Q: What does r2SCAN meta-GGA give for Ga3AlP4 (space group P-43m)?
A: The slope of E_g(T) at T = 300 K is -0.30 meV/K, the zero-point motion correction to the bandgap is -68 meV, the vibrational correction to the energy gap at 300 K including zero-point motion is -126 meV, the ΔE_g (0 K → 300 K) is -58 meV and the average electronic contribution to the dielectric constant is 8.80.

Task: estimate the r2SCAN meta-GGA result for CuBe₂GaTe₄ (space group I-42m).
Answer: implicit (volume expansion) part of the temperature derivative of the energy gap at 300 K 0.02 meV/K, band gap shift due to zero-point lattice expansion 6 meV and lattice-expansion term of the band-gap renormalisation at 300 K 9 meV